With r2SCAN, we obtain for Al3Pd on amorphous SiO2 (remark: a learned potential made the glass) an effective work function of 3.99 eV, a work function of the parted electrode of 4.24 eV and a unrelaxed work of separation of 0.558 J/m².

Calculations on ReSi3 on amorphous HfSiO4 with r2SCAN (remark: a learned potential made the glass; this method failed a lab check: effective work function on HfO₂) yield an effective work function of 4.239 eV.

With r2SCAN, we obtain for a-ZrO₂ with a MgPt overlayer (remark: a learned potential made the glass; this method failed a lab check: effective work function on HfO₂) an effective work function of 3.882 eV.

Calculations on a-HfO₂ with a crystalline Ta₃Ni overlayer, with 7 O/nm² at the interface with r2SCAN (remark: a learned potential made the glass; this method failed its lab check) yield an effective work function of 4.007 eV.

Calculations on a-HfSiO₄ with a Ta₃W overlayer with r2SCAN (remark: a learned potential made the glass; this method failed a lab check: effective work function on HfO₂) yield an effective work function of 4.196 eV.

Calculations on crystalline AlTi on amorphous HfO2 with 4.5 O/nm² between them with r2SCAN (remark: a learned potential made the glass; this method failed its lab check) yield an effective work function of 3.809 eV.

With r2SCAN, we obtain for a-ZrO₂ with a largely disordered Ag₃La overlayer (remark: a learned potential made the glass; this method failed its lab check) an effective work function of 3.531 eV.

With r2SCAN, we obtain for crystalline Ir on amorphous ZrO2 with 7 O/nm² between them (remark: a learned potential made the glass; this method failed its lab check) an effective work function of 5.894 eV.

With r2SCAN, we obtain for Nb3Pt on amorphous HfSiO4 (remark: a learned potential made the glass; this method failed a lab check: effective work function on HfO₂) an effective work function of 4.102 eV.

With r2SCAN, we obtain for a-Al₂O₃ with a Ru₃Mn overlayer (remark: a learned potential made the glass; this method failed a lab check: effective work function on HfO₂) an effective work function of 4.47 eV.

With r2SCAN, we obtain for largely disordered TiTl on amorphous Al2O3 with 4.5 O/nm² between them (remark: a learned potential made the glass; this method failed its lab check) an effective work function of 4.211 eV.

Calculations on a-Al₂O₃ with a Co₃Ba overlayer with r2SCAN (remark: a learned potential made the glass; this method failed a lab check: effective work function on HfO₂) yield an effective work function of 3.24 eV.

Calculations on crystalline Rh3Ir on amorphous Al2O3 with 7 O/nm² between them with r2SCAN (remark: a learned potential made the glass; this method failed its lab check) yield an effective work function of 6.587 eV.

With r2SCAN, we obtain for a-Al₂O₃ with a RuZr overlayer (remark: a learned potential made the glass; this method failed a lab check: effective work function on HfO₂) an effective work function of 3.667 eV.

With r2SCAN, we obtain for a-HfSiO₄ with a crystalline HfWN₂ overlayer, with 4.5 O/nm² at the interface (remark: a learned potential made the glass; this method failed its lab check) an effective work function of 4.425 eV.

Calculations on a-Al₂O₃ with a LuRu overlayer with r2SCAN (remark: a learned potential made the glass; this method failed a lab check: effective work function on HfO₂) yield an effective work function of 3.555 eV.

Calculations on a-HfSiO₄ with an AuPt overlayer with r2SCAN (remark: a learned potential made the glass; this method failed a lab check: effective work function on HfO₂) yield an effective work function of 5.34 eV.